DFT results

1. ReB2 in R-3m: PBEsol unit-cell volume (hexagonal axes) 158.5 Å³, number of atoms in the cell 18
2. Y2NiAs2 in P63/mmc: r2SCAN unit-cell volume 206.3 Å³, number of atoms in the cell 10
3. potassium hexafluoroantimonate(V) in Ccce, no. 68: r2SCAN unit-cell volume (64 atoms) 1062 Å³
4. C6H14Cl3N2NaO8 in P-1, no. 2: r2SCAN+rVV10 unit-cell volume (Z = 2) 707.2 Å³
5. ordered Sc0.5Al0.5N in P2/m, no. 10: PBEsol unit-cell volume 117.9 Å³, number of atoms in the cell 12
6. CSTi2 in R3m, no. 160: OFR2 unit-cell volume (hexagonal axes) 147.9 Å³, number of formula units Z 3
7. Cu2GaSbSe4 in I-42m, no. 121: PET-OMat-S (machine-learned potential) unit-cell volume (16 atoms) 399.0 Å³
8. CoNbNiSi2 in F222, no. 22: SevenNet-0 (machine-learned potential) (remark: doubtful: it relaxed to a cell whose proportions differ from the given one's by over 8%) unit-cell volume 260.9 Å³, number of atoms in the cell 20, volume per atom 13.04 Å³
9. barium yttrium oxide in Cmcm, no. 63: HSE06 unit-cell volume 439.9 Å³, number of formula units Z 4, volume per atom 15.71 Å³
10. ordered Hf0.25Ti0.75ZrO in P3m1, no. 156: MACE-MPA-0 (machine-learned potential) unit-cell volume (12 atoms) 175.7 Å³
11. gamma-NOTa: MACE-MPA-0+D3(BJ) (machine-learned potential) unit-cell volume 328.2 Å³, number of atoms in the cell 24, volume per atom 13.68 Å³
12. Ca2Pd4As3P in P-4m2: r2SCAN unit-cell volume 186.9 Å³, number of atoms in the cell 10
13. AlO8Si2Ta in I-4m2, no. 119: SevenNet-0 (machine-learned potential) unit-cell volume 239.0 Å³, number of formula units Z 2
14. CInZr2 MAX phase: PET-OMat-S (machine-learned potential) unit-cell volume 148.1 Å³, number of formula units Z 2
15. InAl5AsSb5 in P3m1: LDA unit-cell volume 338.5 Å³, number of formula units Z 1
16. CuIr in Cmmm, no. 65: PET-OMat-S (machine-learned potential) unit-cell volume 54.79 Å³, number of formula units Z 2